crystal & space group & case & functional & result \\
\hline
Ca₃Zn₃Sb₄ & No. 220 & temperature: 300, bands: hse06, carriers: electrons, doping: 19 & r2SCAN's bands fitted to HSE06's (with spin-orbit coupling) & band gap of the bands used, in HSE06 with spin-orbit coupling 0.79 eV \\
Ba₂GaBi₂P₂ & No. 66 & - & r2SCAN & width of the clear window above the lowest plasmon 0.00 eV; width of the hyperbolic range of photon energy 1.62 eV; chroma C* 24; lightness L* 64; redness a* 19; yellowness b* 14 \\